{"formula": "rhombohedral AsPa2Sb", "sg": "#166", "xc": "r2SCAN+rVV10", "volume of the unit cell (hexagonal axes) [Å³]": 315.5, "number of formula units Z": 3, "volume per atom [Å³]": 26.29}